DFT results

r2SCAN meta-GGA run on NiBe2 (P-3m1, No. 164) finished: calculated VBM–CBM gap = 0.00 eV
r2SCAN meta-GGA run on Cs3PdF5 (P4/mbm) finished: calculated VBM–CBM gap = 2.79 eV
HSE06 hybrid DFT run on HfZr2Se3Te3 (P3m1, No. 156) finished: calculated VBM–CBM gap = 0.00 eV
HSE06 hybrid DFT run on Sr8P5Cl (I-4, No. 82) finished: calculated VBM–CBM gap = 2.18 eV
HSE06 hybrid DFT run on SrHI (P4/nmm) finished: calculated VBM–CBM gap = 4.09 eV
HSE06 hybrid DFT run on (NH4)2C2O4·H2O (P2_12_12, No. 18) finished: calculated VBM–CBM gap = 5.08 eV
HSE06 hybrid DFT run on PbCd3S4 (Cm, No. 8), +1% (100) biaxial strain finished: calculated VBM–CBM gap = 1.92 eV
HSE06 hybrid DFT run on CuAg3Si2Se6 (P1), at 6 GPa finished: calculated VBM–CBM gap = 1.42 eV
r2SCAN meta-GGA run on Na2HfTeO6 (P-31c) finished: calculated VBM–CBM gap = 3.08 eV
HSE06 hybrid DFT run on Na3PS3 (P2_13, No. 198) finished: calculated VBM–CBM gap = 3.44 eV
HSE12s run on A7 elemental phosphorus (R-3m, No. 166), -2% (0001) biaxial strain finished: calculated VBM–CBM gap = 0.00 eV; vs experiment: unstrained P (black phosphorus): band gap 0.3 eV (multilayer)
GW (G₀W₀@r2SCAN) run on AgZnVO4 (I-4, No. 82) finished: calculated VBM–CBM gap = 4.18 eV
r2SCAN meta-GGA run on DyNiGa2 (Cmcm, No. 63) (remark: 4f levels left out) finished: calculated VBM–CBM gap = 0.00 eV
DD-RSH-CAM run on ordered MgSe0.5Te0.5 (R-3m, No. 166), +1% [1-100] uniaxial strain, lateral dimensions fixed finished: calculated VBM–CBM gap = 1.17 eV
HSE06 hybrid DFT run on ordered Cd0.5Zn0.5O (Pmn2_1, No. 31) finished: calculated VBM–CBM gap = 1.61 eV
N12-SX run on Au3SiF7 (Cm, No. 8) finished: calculated VBM–CBM gap = 1.65 eV